[HSE06] Y15VO16(O2)8 [Cm]: calculated energy band gap = 4.15 eV
[PBEsol+SOC] HfTaMn2 [P4/mmm]: calculated energy band gap = 0.00 eV